When CuMoTiHf (P4mm, #99) is calculated with r²SCAN, the density of electronic states g(E) within roughly 0.2 eV on either side of the Fermi level is 0.879 states/eV per atom, the average band velocity magnitude at E_F is 3.658 10⁵ m/s, the isotropically averaged Drude plasma energy is 4.709 eV, the intraband plasma frequency ω_p (E ∥ ab) is 4.807 eV, the free-carrier plasma energy in the c direction is 4.506 eV and the bulk resistivity × MFP, directional mean is 9.344 10⁻¹⁶ Ω m².

When Bi₂CaO₆ (P4₂/mnm, #136) is calculated with HSE06+SOC, the σ_a/τ (undoped, 600 K) is 0.00037 ×10¹⁸ per Ω m s, the σ_a/τ (undoped, 900 K) is 0.017 ×10¹⁸ per Ω m s, the intrinsic electrical conductivity in the c direction divided by the relaxation time at 600 K is 0.00041 ×10¹⁸ per Ω m s and the intrinsic electrical conductivity in the c direction divided by the relaxation time at 900 K is 0.019 ×10¹⁸ per Ω m s.